Calculated properties

| Compound | Symmetry | Functional | Formation energy [eV atom⁻¹] |
|---|---|---|---|
| SnGa₄Se₇ | Pc | BEEF-vdW | -0.58 |
| Bi₂Pd₄Sr | I4/mcm | r2SCAN | -0.50 |